{"formula": "2H-niobium diselenide", "xc": "GFN1-xTB (tight binding)", "remark": "doubtful: a label or description may not fit the structure that was computed", "average DOS within approximately ±0.2 eV of the Fermi level [states/eV per atom]": 1.514}
{"formula": "glassy Al25Hf12.5O62.5 (at.%)", "case": "Ir substituting for Al (IrAl), arithmetic mean over sites", "xc": "HSE06", "remark": "this method missed its lab check; a learned potential made the glass", "vertical charge transition level above the VBM, charge -1 to -2 [eV]": 5.21, "vertical charge transition level below the CBM, charge -1 to -2 [eV]": 0.52, "vertical charge transition level above the VBM, charge -2 to -1 [eV]": 2.43, "vertical charge transition level below the CBM, charge -2 to -1 [eV]": 3.30}
{"formula": "V3ZnC2", "sg": "#194", "xc": "r2SCAN", "formation energy from the elements [eV/atom]": -0.50}
{"formula": "LiYb2IrO6", "sg": "#14", "xc": "r2SCAN", "largest spin magnetic moment in an atom-centered sphere [Bohr magnetons]": 0.89, "energy of the lowest competing magnetic order relative to the lowest altermagnetic order [meV per magnetic atom]": -12}
{"formula": "Pd9AuTe2", "sg": "#123", "xc": "r2SCAN", "V_zz(Te) [×10²¹ V/m²]": 1.14, "η of the EFG at Te": 0.00}
{"formula": "PtAu2In4", "sg": "#2", "xc": "r2SCAN", "Im ε_inter at ħω = 3 eV": 9.9, "Im ε_inter at ħω = 5 eV": 4.0}
{"formula": "Ca2Bi2O2Se3", "sg": "C2/m", "case": "electrons", "xc": "HSE06+SOC", "thermopower at 300 K for a doping level of 1e+18 cm⁻³ [uV/K]": -523, "thermopower at 300 K for a doping level of 1e+19 cm⁻³ [uV/K]": -332, "thermopower at 300 K for a doping level of 1e+20 cm⁻³ [uV/K]": -174, "thermopower at 300 K for a doping level of 1e+21 cm⁻³ [uV/K]": -57}
{"formula": "KFePtO4", "sg": "#11", "case": "temperature: 300", "xc": "r²SCAN+U", "remark": "without scattering by spins", "largest principal value of the r2SCAN+U BTE lattice thermal conductivity tensor at 300 K [W/mK]": 14.87, "directionally averaged isotopically pure lattice thermal conductivity κ_lat at 300 K from the Boltzmann transport equation with r²SCAN+U [W/mK]": 8.59, "κ_L along a at 300 K (BTE, r2SCAN+U) [W/mK]": 8.04, "lattice contribution to the thermal conductivity along b at 300 K (Peierls–Boltzmann equation, r2SCAN with a Hubbard U correction) [W/mK]": 14.87, "κ_ph ∥ c (300 K, BTE, r2SCAN with Hubbard U) [W/mK]": 3.01}
{"formula": "TaV2C2", "sg": "#166", "xc": "PBEsol", "formation energy from the elements [eV/atom]": -0.58}
{"formula": "SbS2", "sg": "C2/m", "xc": "r²SCAN+rVV10", "net spin moment [μB per atom]": 0.00}
{"formula": "MgV2O4", "sg": "#88", "xc": "r²SCAN+U", "remark": "without LO-TO splitting", "highest-frequency Γ mode without LO–TO splitting [cm^-1]": 675}
{"formula": "SnTeS4", "sg": "#31", "case": "ultrathin sheet, 4 ML", "xc": "HISS", "computed band gap [eV]": 1.48}
{"formula": "Cs2MnI2Br4", "sg": "#139", "xc": "r²SCAN+U+rVV10", "n(Br 4p) per atom summed over filled states": 5.5, "centre of gravity of the occupied Br 4p states with respect to the top of the valence band [eV]": -2.21}
{"formula": "CsC8Te", "sg": "#12", "xc": "r²SCAN+rVV10", "computed band gap [eV]": 0.00}
{"formula": "Fd-3m Si(100) on F-43m CdS(100)", "xc": "r²SCAN+rVV10 with HSE06 band edges", "valence band step from CdS to Si [eV]": 1.44, "conduction band step from CdS to Si [eV]": 0.441, "experiment": "the interface of Si with CdS: valence band offset 1.55 eV (in size, amorphous Si on cleaved CdS, staggered gaps, photoemission), conduction band offset 0.24 eV (in size, amorphous Si on cleaved CdS, staggered gaps, photoemission)"}
{"formula": "gamma-Si3N4", "sg": "Fd-3m", "case": "interstitial Li, in the growth that favours it most", "xc": "r²SCAN with HSE06 band edges", "remark": "further charges may be stable", "defect formation energy E^f for a mid-gap Fermi level [eV]": 4.44}
{"formula": "V2O5", "sg": "Cc", "case": "V vacancy, site 4a at 0 0.13 0, in the growth that favours it most", "xc": "r²SCAN with HSE06 band edges", "defect formation energy of the -4 charge state for E_F at the valence band edge [eV]": 15.08, "defect formation energy of the -5 charge state for E_F at the valence band edge [eV]": 16.98}
{"formula": "Mn3Al4Cr2O12", "sg": "#12", "xc": "r²SCAN+U shifted to the HSE06 gap", "n_b(589 nm)": 1.90, "refractive index (589 nm, 31° from c)": 1.91, "refractive index at 589 nm in a direction 55° from the a axis": 1.95}
{"formula": "Nd2PtO4", "sg": "#139", "xc": "HSE06", "remark": "4f levels left out", "computed band gap [eV]": 0.92}
{"formula": "Ga4SnSb2Te", "sg": "#121", "xc": "r²SCAN+rVV10", "G [GPa]": 31, "Young's modulus [GPa]": 76}
{"formula": "Ni2Si", "sg": "Cmcm", "xc": "r2SCAN", "worst-axis resistivity scaling figure of merit ρ_0 × λ [×10⁻¹⁶ Ω m²]": 12.3}
{"formula": "Ba2Zn6Sn3", "sg": "#189", "xc": "r2SCAN", "N_5d(E_F) of Ba in states/(eV·Ba atom)": 0.57, "N_3d(E_F) of Zn in states/(eV·Zn atom)": 0.004, "N_5s(E_F) of Sn in states/(eV·Sn atom)": 0.008, "N_5p(E_F) of Sn in states/(eV·Sn atom)": 0.16}
{"formula": "Ba2PdAu4Ga3", "sg": "#115", "xc": "r2SCAN", "N_5d(E_F) of Ba in states/(eV·Ba atom)": 0.46, "N_4d(E_F) of Pd in states/(eV·Pd atom)": 0.24, "N_5d(E_F) of Au in states/(eV·Au atom)": 0.093, "N_4s(E_F) of Ga in states/(eV·Ga atom)": 0.062, "N_4p(E_F) of Ga in states/(eV·Ga atom)": 0.67}
{"formula": "c-indium oxide", "case": "Sr substituting for In (SrIn), crystallographic site 8a located at 0, 0, 0", "xc": "r²SCAN with HSE06 band edges", "FWHM at 300 K of the luminescence from electron capture by a centre of charge 0 [eV]": 0.56}